Simulation summary

Q: What does r2SCAN+D3(BJ) give for orthorhombic In2W3O12?
A: The unit cell volume (Z = 4) is 1245 Å³.

Task: estimate the r2SCAN meta-GGA result for FeSb2F8 [C2/m].
Answer: unit cell volume (22 atoms) 327.5 Å³

Q: What does r2SCAN+D3(BJ) give for monoclinic C6Br4O6Ru2 [C2/m]?
A: The unit cell volume (Z = 2) is 694.4 Å³.

Q: What does DFT-LDA give for InFeO3 [P63/mmc]?
A: The unit cell volume (Z = 2) is 108.3 Å³.

Task: estimate the HSE06 hybrid DFT result for tetragonal Zr2TiAu [P4/mmm].
Answer: unit cell volume 80.03 Å³ and number of formula units Z 1

Q: What does DFT (PBEsol) give for rhombohedral KLiBi2O6 [R32]?
A: The unit cell volume (hexagonal axes) is 408.9 Å³ and the number of formula units Z is 3.

Q: What does rVV10 give for trigonal Zr3Se4Te2 [P3m1]?
A: The unit cell volume (9 atoms) is 250.4 Å³.

Q: What does r2SCAN+U+rVV10 give for hexagonal Cs3Mo2Cl9 [P63/mmc]?
A: The unit cell volume is 817.6 Å³ and the number of formula units Z is 2.